Computed values

At the MACE-MPA-0+D3(BJ) (machine-learned potential) level, InGa₃P₃Sb (Pm, no. 6) shows a unit cell volume of 189.4 Å³ and a number of atoms in the cell of 8.

At the DFT-LDA level, CsNa₂Bi (Pmmn, no. 59) shows a conventional cell volume (8 atoms) of 297.8 Å³ and a volume per atom of 37.22 Å³.

According to r²SCAN, rock salt lanthanum monoantimonide (Fm3̄m, no. 225) has a volume of the conventional unit cell (Z = 4) of 282.7 Å³.

According to PBE+U, SrCo3Sn4O12 (Im-3) has a volume of the conventional unit cell (40 atoms) of 482.0 Å³.

At the r²SCAN level, Nb₃GeB (Cmcm, no. 63) shows a unit cell volume (Z = 4) of 305.2 Å³.

At the GGA-PBE level, ordered Hf₀.₅Ti₀.₅O₂ (C2/m, no. 12) shows a volume of the conventional unit cell (24 atoms) of 323.8 Å³ and a volume per atom of 13.49 Å³.

At the DFT-LDA level, Y2C electride (R-3m) shows a cell volume (hexagonal axes) of 193.6 Å³ and a number of atoms in the cell of 9.

According to HSE, RuNi (R3̄m, no. 166) has a cell volume (hexagonal axes, Z = 3) of 72.14 Å³ and a volume per atom of 12.02 Å³.